Simulation summary

At the HSE06 with spin–orbit coupling level, p-type carriers in α-quartz SiO2 shows a Seebeck coefficient at 600 K and a carrier concentration of 1e+18 cm⁻³ of 854 μV/K, a Seebeck coefficient at 600 K and a carrier concentration of 1e+19 cm⁻³ of 656 μV/K, a Seebeck coefficient at 600 K and a carrier concentration of 1e+20 cm⁻³ of 457 μV/K and a Seebeck coefficient at 600 K and a carrier concentration of 1e+21 cm⁻³ of 258 μV/K.